Calculated properties

r2SCAN+rVV10 predicts that InTi3S6 [P-3m1] has an In 5s PDOS at E_F (states/eV/In atom) of 0.094, an In 5p PDOS at E_F (states/eV/In atom) of 0.39, a Ti 3d PDOS at E_F (states/eV/Ti atom) of 0.68 and a S 3p PDOS at E_F (states/eV/S atom) of 0.069.